crystal  symmetry  case  functional  remark  result  observed
MoRu4Ge3  I4/mmm  -  PBEsol  doubtful  spin polarization P close to the Fermi level 31.93 %  -
TaCo2Pd  P4/mmm  -  r2SCAN  -  magnetic moment per atom 0.22 μB/atom  -
ZrRh4Zn2Si  P4/mmm  -  r2SCAN  -  interband imaginary permittivity ε″ at 3 eV 18; interband imaginary permittivity ε″ at 5 eV 11  -
Cd3Zn3Se5Te  P3m1  (0001) in-plane biaxial strain of +1.6%  Stillinger-Weber (force field)  -  ΔE vs. the undeformed cell 4.968 meV per atom; average of the two in-plane principal stresses (tension taken as positive) 1.875 GPa  -
BaSrFe2Co2P4  C222  1:1 superlattice  PBEsol  -  θ_D^el 437.5 K  -
YVS4  I4_1/a  -  HSE06  -  lowest optical phonon frequency at Γ (imaginary shown as negative) 70.98 cm⁻¹  -
Fr2Al2Sb3  C2/m  -  r2SCAN+rVV10  -  plasma frequency 1.59 eV; square root of the mean-square Fermi velocity 4.04 ×10⁵ m/s; product of electrical resistivity ρ and carrier mean free path λ 84.0 ×10⁻¹⁶ Ω m²; smallest principal plasma frequency 0.31 eV; max. plasma freq. 2.67 eV; ρλ along the most favorable axis 30.7 ×10⁻¹⁶ Ω m²  -
rock-salt EuS  Fm-3m  -  r2SCAN+rVV10  -  longitudinal velocity of sound 4.31 km s⁻¹; transverse sound velocity v_t 2.63 km s⁻¹; Debye temperature T_D 291 K  Debye temperature 262 K (cubic)
AgHF2  P6_3/mmc  -  Hartree-Fock  -  bulk modulus K 28 GPa  -
BaMg3GeN4  Cm  -  r2SCANh  -  formation enthalpy -0.80 eV per atom  -
ZnNiPuO6  C2/c  -  r2SCAN+U  -  energy above the convex hull 217 meV per atom; ρ_calc 7.62 g/cc  -
AlPSe4  I222  at a temperature of 300 K  r2SCAN+rVV10  -  third-order anharmonic force in classically sampled thermal configurations as a percent of the harmonic force 16; % of heat-carrying phonon scattering from 4ph processes 19; coherence contribution to lattice thermal conductivity in percent 4  -
CNAS (Ca3Al3NbSi2O14)  -  Pr incorporated on the Ca sublattice, optimal growth conditions for forming the defect  r2SCAN with HSE06 band edges  further charges may be stable  ΔH_f (E_F = E_VBM + E_g/2) -1.05 eV  -
Fe3Al2B2  Cmmm  (110) slab, 8.5 Å thick film  r2SCAN  doubtful  E_vac − E_F 4.78 eV  -
Cs4SrU3O12  Im-3m  -  r2SCAN  -  mean Bader effective charge Q_B of Cs 0.84 e; mean Bader effective charge Q_B of Sr 1.67 e; mean Bader effective charge Q_B of U 2.97 e; mean Bader effective charge Q_B of O -1.16 e  -
rhombohedral LaFeO3  R-3c  -  HSE06  -  theoretical smallest direct gap 3.73 eV  -